Calculated properties

Formula	Symmetry	Functional	per-atom electron population of the occupied Cs(5p) states	Centre of gravity of the occupied Cs 5p states with respect to the top of the valence band [eV]	per-atom electron population of the occupied Tl(6s) states	Centre of gravity of the occupied Tl 6s states with respect to the top of the valence band [eV]	per-atom electron population of the occupied Tl(6p) states	Centre of gravity of the occupied Tl 6p states with respect to the top of the valence band [eV]
InTl$_2$CsF$_6$	#166	r2SCAN	5.9	-5.40	1.8	-1.75	0.4	-2.10